Formula & Space group & System & Theory & Remark & Result & measured \\
\hline
barium zirconate (BaZrO3) & I4/mcm & Zr(Ba) defect & r2SCAN with HSE06 band edges & further charges may be stable & number of unpaired electrons per defect of charge +2 0.00; number of unpaired electrons per defect of charge +1 1 & - \\
Pb3NiBa & I4mm & in the BaPdPb3 lattice & PBEsol+DMFT & - & largest long-lived d-shell local moment in the paramagnetic state 0.059 μ_B; max. instantaneous d moment 0.962 μ_B; effective mass enhancement 1.153 & - \\
LaLiSbH & P4/nmm & - & r²SCAN & - & CBM effective mass 0.38 m0 & - \\
AlMo4N5 & Cmcm & - & r²SCAN & - & mass density 8.12 g/cm3; signed distance to the hull of all other phases (positive above) 307 meV/atom; E_coh per atom 5.46 eV atom⁻¹; N(EF) 0.40 per eV per atom & - \\
Al15Mg2Sr2 & R-3m & - & r²SCAN & - & number of electrons per f.u. not assigned to any atom 0.05 & - \\
IrGe & Pnma & at 12 GPa & r²SCAN & - & maximum first-shell Ge–neighbour separation r_max 2.542 Å; relative volume variation -5.910 % & - \\
AuCuCoLa2 & Cmcm & - & r²SCAN & - & zz component of the La electric-field-gradient tensor in its principal axis system 7.73 ×10²¹ V/m²; abs(CQ) for La 38.5 MHz; frequency of the uppermost La NQR line 8.16 MHz; zz component of the Co electric-field-gradient tensor in its principal axis system 1.06 ×10²¹ V/m² & - \\
WSrN3 & C2/m & - & r²SCAN & - & centroid of the Sr-projected phonon DOS 134 cm⁻¹; centroid of the W-projected phonon DOS 183 cm⁻¹; centroid of the N-projected phonon DOS 523 cm⁻¹ & - \\
CdBr3 & C2 & - & r²SCAN & doubtful: it relaxed to a cell whose proportions differ from the given one's by over 8% & average volume per atom 35.1 Å^3/atom & - \\
Ti8IrPd3 & P4/mmm & - & r²SCAN & - & plasma frequency ωp 3.95 eV; Fermi velocity vF (rms) 4.10 ×10⁵ m/s; ρλ 13.4 ×10⁻¹⁶ Ω m²; ħω_p,min 2.61 eV; largest principal value of ωp 4.47 eV; best-axis ρλ 10.5 ×10⁻¹⁶ Ω m² & - \\
potassium disulfide (K2S2) & P-62m & - & r2SCAN+rVV10 & - & S–S nearest-neighbor distance 2.12 Å; nearest-neighbour K–S distance 3.12 Å & - \\
weberite-type TaLa3O7 & - & -3% axial strain along [010] at fixed cross-section & r2SCAN+SOC & - & calculated direct band gap 3.917 eV & unstrained TaLa3O7 (orthorhombic weberite, Cmcm): band gap = 4.6 eV \\
BeK4As2 & R-3m & - & r2SCAN and r2SCAN+rVV10 & - & optical dielectric constant 4.20; ionic contribution to the dielectric constant 3.38; n 2.05; birefringence Δn 0.215; sub-bandgap reflectance 0.118; electronic dipole polarizability 29.0 Å³ per formula unit & - \\
Ga3NbCr4 & I4/mmm & - & MS1 & - & calculated band-gap energy 0.00 eV & - \\
TaSnSe2 & P63/mmc & - & r²SCAN & - & elastic shear modulus 28.4 GPa; Young's modulus 74.7 GPa; Poisson's ratio 0.31; mass density 8.04 g/cm3; K 67.2 GPa; universal anisotropy 4.6 & - \\
BaAl11 & I41/amd & - & r²SCAN & - & imaginary part of the dielectric constant due to interband transitions at 0.5 eV 244; imaginary part of the dielectric constant due to interband transitions at 0.75 eV 141; imaginary part of the dielectric constant due to interband transitions at 1 eV 95; imaginary part of the dielectric constant due to interband transitions at 1.25 eV 62; imaginary part of the dielectric constant due to interband transitions at 1.5 eV 47; imaginary part of the dielectric constant due to interband transitions at 2 eV 24 & - \\